Computed values

At the r²SCAN+U level, AgMn(PO4)2 in P-1 (remark: Some of its fitted couplings may be false, so none of these values can be relied on) shows a Curie point temperature of 127 K, a T_ord (mean field) of 171 K, a ΘCW of 171 K and a bandwidth of spin-wave excitations of 80 meV.